Simulation summary

crystal, space group, method, result
CsNaNpF6, P-31c, DFT-HSE06, calculated lowest direct bandgap 4.23 eV
Sc3FePd2, "P4/mmm, tetragonal", DFT-r2SCAN, volume per atom 17.4 Å³/atom